{"formula": "Na3CrH6", "sg": "R-3", "xc": "DFT (r2SCAN)", "hull distance [meV per atom]": 0.0, "crystal binding energy relative to isolated atoms [eV/atom]": 2.33, "theoretical density [g/cc]": 1.88}
{"formula": "Pd5Bi2", "sg": "Cccm", "xc": "DFT (r2SCAN)", "Drude plasma energy ħΩ_p [eV]": 3.54, "RMS Fermi velocity [×10⁵ m/s]": 4.23, "electrical resistivity times electron MFP [×10⁻¹⁶ Ω m²]": 17.7, "lowest plasma frequency ω_p [eV]": 3.02, "largest principal plasma frequency [eV]": 4.06, "ρλ product along the best axis [×10⁻¹⁶ Ω m²]": 13.9}
{"formula": "Ca₃FeAlSi₃O₁₂", "sg": "Ia-3", "xc": "r2SCAN+U", "Bader partial charge averaged over Ca sites [e]": 1.61, "Bader partial charge averaged over Fe sites [e]": 2.00, "Bader partial charge averaged over Al sites [e]": 2.61, "Bader partial charge averaged over Si sites [e]": 3.30, "Bader partial charge averaged over O sites [e]": -1.61}
{"formula": "ordered LaSb₀.₇₅As₀.₂₅", "sg": "Cmmm", "xc": "r2SCAN+rVV10", "La 5d PDOS at E_F (states/eV/La atom)": 0.052, "La 4f PDOS at E_F (states/eV/La atom)": 0.016, "Sb 5s PDOS at E_F (states/eV/Sb atom)": 0.00, "Sb 5p PDOS at E_F (states/eV/Sb atom)": 0.066, "As 4s PDOS at E_F (states/eV/As atom)": 0.00, "As 4p PDOS at E_F (states/eV/As atom)": 0.045}
{"formula": "BaBeNpN₃", "sg": "P-1", "xc": "DFT (r2SCAN)", "mean atoms-in-molecules (AIM) basin volume for Ba [Å^3]": 25.9, "mean atoms-in-molecules (AIM) basin volume for Be [Å^3]": 1.7, "mean atoms-in-molecules (AIM) basin volume for Np [Å^3]": 16.8, "mean atoms-in-molecules (AIM) basin volume for N [Å^3]": 17.0}
{"formula": "Mg₃ZrCu₄", "sg": "R-3m", "xc": "DFT (r2SCAN)", "Drude plasma energy ħΩ_p [eV]": 4.45, "RMS Fermi velocity [×10⁵ m/s]": 5.32, "electrical resistivity times electron MFP [×10⁻¹⁶ Ω m²]": 15.0, "lowest plasma frequency ω_p [eV]": 3.99, "largest principal plasma frequency [eV]": 5.25, "ρλ product along the best axis [×10⁻¹⁶ Ω m²]": 11.2}
{"formula": "C29H20CoN2O3P", "sg": "C2", "xc": "hybrid DFT (HSE06)", "calculated minimum vertical gap between the valence and conduction bands [eV]": 4.58, "calculated SOC-corrected band gap [eV]": 4.53}
{"formula": "V2SnSb", "sg": "Pmma", "case": "2 + 2 superlattice", "xc": "r2SCAN-L", "density of states within about 0.4 eV of the Fermi energy [states/eV per atom]": 0.720}